Computed values

* CrSn7O16 (C2): r2SCANh (remark: the magnetic order is undecided) magnetic moment 2.00 μB per formula unit
* LaMgIn (P-62m): DFT (r2SCAN) magnetic moment 0.00 μB per formula unit
* haradaite (SrVSi2O7): r2SCAN+U magnetic moment 0.00 μB per formula unit
* K3Tl3Bi2 (Cmcm): r2SCAN+rVV10 magnetic moment 0.00 μB per formula unit